DFT results

r2SCAN + spin-orbit coupling predicts that holes in monoclinic TiAs2O7 (C2/c) has a thermoelectric power (TEP) at 300 K with doping of 1e+18 per cubic centimetre of 683 uV/K, a thermoelectric power (TEP) at 300 K with doping of 1e+19 per cubic centimetre of 485 uV/K, a thermoelectric power (TEP) at 300 K with doping of 1e+20 per cubic centimetre of 289 uV/K and a thermoelectric power (TEP) at 300 K with doping of 1e+21 per cubic centimetre of 114 uV/K.
PBEsol, with the gap widened to HSE06's predicts that tetragonal SiAs4S8 (I-4) (carriers: holes) has an ion-clamped dielectric constant (E_g increased to the HSE06 value) of 5.1 and a total (electronic + ionic) dielectric constant with the gap shifted to that of HSE06 of 8.0.
r2SCAN predicts that orthorhombic Cs2PdIrO4 (Amm2) has an abs(m_spin) on Ir (SOC) of 1.11 μ_B and an abs(m_spin) on O (SOC) of 0.26 μ_B.
r2SCAN predicts that orthorhombic LaHf2F11 (Ibam) has a density of 5.37 g/cm³, an energy relative to the most stable decomposition products of 8 meV atom⁻¹ and an E_coh of 6.07 eV/atom.
Measurements on LiAlSi4O10 (P2/c) find a density of 2.4 g/cm³ (petalite). r2SCAN predicts that LiAlSi4O10 petalite has an E above hull of 4 meV atom⁻¹, an E_coh of 6.29 eV/atom and a density of 2.38 g/cm³.
DD-RSH-CAM gives Al on N's site in ScAl7N8 (Cm) (site 4b at 0.03 0.26 0.18) (remark: further charges may be stable) a (3+/2+) CTL above the VBM of 3.18 eV, a (3+/2+) CTL below the CBM of 2.89 eV, a (2+/+) CTL above the VBM of 3.58 eV, a (2+/+) CTL below the CBM of 2.49 eV, a (+/0) CTL above the VBM of 3.93 eV and a (+/0) CTL below the CBM of 2.13 eV.
PBEsol predicts that the neutral point defect V_{Sr} in rhombohedral SrMg2Ag9 (R-3m) (pure-element reservoirs, 48-atom supercell) has a defect formation energy of 2.77 eV.
r2SCAN gives the rhombohedral Sr6Ga5N (10-14) surface (R-3c) (remark: on (10−14), N next to Sr, H to Ga and Sr) an adsorption energy ΔE_ads of NH3 dissociated into neighboring fragments, calculated with r2SCAN of -1.94 eV.
r2SCAN predicts that fassinaite (Pb2(CO3)(S2O3)) has a hole effective mass along the b axis of 0.46 m0, a hole eff. mass (c direction) of 0.87 m0 and an a-axis hole mass m_h,a of 1.8 m0.
r2SCAN+rVV10 predicts that monoclinic NaCSO3Cl3·H2O (P2_1/c) has a calculated monolayer band gap of 5.08 eV and a calculated monolayer direct band gap of 5.14 eV.
HSE06 + spin-orbit coupling gives electrons in monoclinic Cu2ZnSnSe3S (Cm) a maximum power factor divided by relaxation time at 300 K of 3.2 ×10¹⁰ W/(m K² s), a maximum power factor divided by relaxation time at 600 K of 11 ×10¹⁰ W/(m K² s) and a maximum power factor divided by relaxation time at 900 K of 21 ×10¹⁰ W/(m K² s).
r2SCAN+rVV10 gives monoclinic PdPt2Bi4 (C2/m) a width of the hyperbolic region of 0.00 eV and a mean ε2 over 800–2500 nm (interband only, no Drude term) of 54.
HSE06 gives Cs2PaAt6 (Fm-3m) a calculated minimum vertical gap between the valence and conduction bands of 3.18 eV.
r2SCAN gives monoclinic CsRbNaF3 (P2_1/m) an average net Bader charge per Cs atom of 0.89 e, an average net Bader charge per Rb atom of 0.88 e, an average net Bader charge per Na atom of 0.89 e and an average net Bader charge per F atom of -0.89 e.
G0W0 from r2SCAN (with r2SCAN's spin-orbit coupling added) predicts that monoclinic Ba5In3HfTa3O18 (C2/m) has a calculated direct bandgap E_g,dir (G0W0 with SOC) of 4.79 eV and a lowest direct bandgap relative to the fundamental bandgap (one-shot GW with spin-orbit interaction) of 0.12 eV.
r2SCAN gives rhombohedral AgCu3Se3 (R-3) a cell volume per atom of 19.1 Å^3/atom.
r2SCAN gives orthorhombic YNiGaAl3 (Cmcm) an interband part of Im ε(ω) at a photon energy of 3 eV of 19 and an interband part of Im ε(ω) at a photon energy of 5 eV of 8.2.
HSE06 gives Zr3Ti5PN7 (C222) (middle pair) (remark: doubtful: it includes the strain energy of another functional's geometry) a pairwise interaction energy ΔE_int (positive = repulsive) of 0.790 eV.
HSE06 + spin-orbit coupling gives the CdTe–MgTe heterointerface, strained to MgTe (001) a conduction band offset E_c(MgTe) − E_c(CdTe) of 1.01 eV, a valence band offset E_v(CdTe) − E_v(MgTe) of 0.731 eV, a calculated band gap of CdTe of 1.26 eV and a calculated band gap of MgTe of 3.00 eV.
r2SCAN gives rhombohedral SrSn3 (R-3m) an E_f of -0.39 eV/atom.
r2SCAN predicts that MoRu3 (Pmm2) has a volume-normalized absorption cross section of a small nanosphere in water (400–700 nm) of 6.5 μm²/μm³ and a volume-normalized absorption cross section of a small nanosphere in water (700–1350 nm) of 2.8 μm²/μm³.
r2SCAN predicts that cubic Hf2ReAl (Fm-3m) has a density of 13.14 g/cm³, an energy relative to the most stable decomposition products of 74 meV atom⁻¹, an E_coh of 6.37 eV/atom and a total DOS at the Fermi energy of 0.33 per eV per atom.
r2SCAN with HSE06 band edges predicts that the point defect Mg_{Cu} in sulvanite-type Cu3NbS4 has a number of unpaired electrons in the +1 charge state of 0.00 and a number of unpaired electrons in the 0 charge state of 1.
r2SCAN+U and HSE06 predicts that monoclinic Ba2Mg2MnF10 (C2/m) has an electronic contribution to the dielectric constant of 2.23, an index of refraction of 1.49, a linear birefringence of 0.010, a reflectance in the transparent region below the gap of 0.039, an α_e of 14.3 Å³ per formula unit and a largest ω_LO among the polar modes of 570 cm^-1.
r2SCAN gives orthorhombic Ag2Au3Sb (Cmmm) a real permittivity ε′ at 633 nm of -15 and an imaginary dielectric function ε_2(633 nm) of 18.
r2SCAN+rVV10 predicts that hexagonal Ba3Al3Ge2Si (P-62m) has a calculated band gap of 0.00 eV.
r2SCAN+U predicts that Na2UMoO6 (P21/c) has an abs(m_spin) on U (SOC) of 0.17 μ_B, an abs(m_spin) on Mo (SOC) of 1.05 μ_B and a net μ_spin (SOC) of 1.98 μB per formula unit.
r2SCAN gives HfMn2FeCo4 (P4/mmm) a density of 9.55 g/cm³, an energy relative to the most stable decomposition products of 29 meV atom⁻¹, an E_coh of 4.80 eV/atom and a total DOS at the Fermi energy of 0.33 per eV per atom.
HSE06 predicts that the monoclinic Nb2SiTe4 (001) surface (P2_1/c) (top layer 2 Te, then Nb2Si, from the bulk band edges) has a surface electron affinity (EA) of 4.18 eV.
LDA predicts that Sc3ZnAlIn (I4/mmm) (remark: doubtful: it includes the strain energy of another functional's geometry) has a mixing enthalpy with respect to P4/mmm Sc3ZnAl2 and P4/mmm Sc3ZnIn2 of 11.98 meV atom⁻¹.
r2SCAN gives tetragonal KPd2Pb2 (I4/mmm) a calculated band gap of 0.00 eV.
r2SCAN predicts that hexagonal Y3RhIr2Zn3 (P-62m) has an electronic DOS at the Fermi energy of 0.43 per eV per atom.